- TaRhSr2O6 (P2_1/c, monoclinic): r²SCAN E_f -2.75 eV per atom
- SnPdI6 (R3, rhombohedral): r2SCAN+rVV10 E_f -0.27 eV per atom
- CsCrF3 (C2/c): r2SCAN+U E_f -2.82 eV per atom
- AlSi2P (Pmm2): r²SCAN E_f -0.31 eV per atom
- rubidium chlorate (R3m, rhombohedral): GGA-PBE E_f -0.73 eV per atom [expt.: formation enthalpy = -392.4 kJ/mol, or -0.8134 eV/atom (298 K)]
- NaLaHgSe3 (R3m): r2SCAN+rVV10 E_f -1.38 eV per atom
- Na4H3I (Pm-3m, cubic): GGA-PBEsol E_f -0.30 eV per atom
- CaGeP2Se6 (P2_1, monoclinic): r²SCAN E_f -0.60 eV per atom
- Pb7Li4 (Immm, orthorhombic): GGA-PBE E_f -0.16 eV per atom
- TiSBr (Pmmn): rev-vdW-DF2 E_f -1.42 eV per atom
- ScGdGe (I4/mmm, tetragonal): r²SCAN E_f -0.85 eV per atom
- NaRbS (P4/nmm, tetragonal): r2SCAN+rVV10 E_f -1.30 eV per atom